| Crystal | Space group | Functional | Result |
|---|---|---|---|
| ZrCuAl | Imm2 | DFT (r2SCAN) | quadrupole coupling size (Al) 8.73 MHz; highest NQR line (Al) 2.62 MHz |
| CaRh2SrZn | Imm2 | DFT (r2SCAN) | quadrupole coupling size (Ca) 2.81 MHz; highest NQR line (Ca) 0.565 MHz; field gradient Vzz (Rh) -9.10 ×10²¹ V/m²; field gradient's asymmetry (Rh) 0.38; field gradient Vzz (Zn) 8.94 ×10²¹ V/m²; field gradient's asymmetry (Zn) 0.51 |
| F6InNaPd | P-31c | DFT (r2SCAN) | quadrupole coupling size (In) 104 MHz; highest NQR line (In) 17.3 MHz; field gradient Vzz (F) -8.40 ×10²¹ V/m²; field gradient's asymmetry (F) 0.51 |
| NaInO2 | R-3m | DFT (r2SCAN) | quadrupole coupling size (In) 84.0 MHz; highest NQR line (In) 14.0 MHz; field gradient Vzz (O) -2.18 ×10²¹ V/m²; field gradient's asymmetry (O) 0.00; quadrupole coupling size (O) 1.35 MHz; highest NQR line (O) 0.406 MHz |
| Al2LaY4 | R-3m | DFT (r2SCAN) | quadrupole coupling size (Al) 0.264 MHz; highest NQR line (Al) 0.079 MHz |
| CsK2HgCl5 | Immm | r2SCAN+rVV10 | quadrupole coupling size (K) 1.75 MHz; highest NQR line (K) 0.885 MHz |
| IrNbPtV | Pmmm | DFT (r2SCAN) | quadrupole coupling size (V) 0.378 MHz; highest NQR line (V) 0.075 MHz |
| MoO2Te | P-1 | r2SCAN+U | quadrupole coupling size (O) 2.14 MHz; highest NQR line (O) 0.638 MHz; field gradient Vzz (Te) 95.3 ×10²¹ V/m²; field gradient's asymmetry (Te) 0.59 |